First-principles data

## filled skutterudite Ru₄TbP₁₂
DFT-r2SCAN results
field gradient's asymmetry (P): 0.59